Simulation summary

r²SCAN+rVV10 gives non-crystalline lanthanum silicon titanium oxide (Si/(La+Si+Ti) = 0.35, Ti/(La+Si+Ti) = 0.19) (remark: a learned potential made the glass; this method failed its lab check; its conductivities tend to be low) a Allen-Feldman thermal conductivity (600 K) of 0.771 W/(m K).